First-principles data

Crystal; Space group; System; Functional; Remark; Result; lab value
tetragonal SnSi2Ge3; I-4m2, tetragonal; -; GLLB-SC; -; hole mass (harmonic mean over directions) 0.073 m_e; -
wurtzite ZnTe; P63mc; at 1.5 GPa; DFT (PBEsol); -; hole mass (harmonic mean over directions) 0.234 m_e; ZnTe (phase not stated) at ambient pressure: hole mass = 0.6 m_e (300 K, zincblende and wurtzite not distinguished)
chalcopyrite-type ZnSiP2; -; using the ZnGeP2 cell parameters; DFT (PBEsol); -; hole mass (harmonic mean over directions) 0.257 m_e; unstrained ZnSiP2 (I-42d): hole mass = 0.4 m_e
paraelectric LiNbO3; -; -; GLLB-SC; doubtful; hole mass (harmonic mean over directions) 2.157 m_e; -
CsAu; Pm-3m; +2.4% biaxial strain in the (110) plane; WC; -; hole mass (harmonic mean over directions) 0.128 m_e; -
ZnAl2Se4; I-4; -; rev-vdW-DF2; doubtful; hole mass (harmonic mean over directions) 0.421 m_e; -
trigonal BeZnS2; P3m1, trigonal; +3% strain applied along the [0001] axis; WC; -; "hole mass (harmonic mean over directions) 0.523 m_e; energy relative to the unstrained cell 7.457 meV/atom; uniaxial stress, positive in tension 4.947 GPa"; -
trigonal In9Ga3Se6TeS5; P31m, trigonal; biaxial ε∥ = -1%, (0001) plane; PBE+D3(BJ); -; "hole mass (harmonic mean over directions) 0.247 m_e; energy relative to the unstrained cell 1.630 meV/atom; mean in-plane stress, positive in tension -0.905 GPa"; -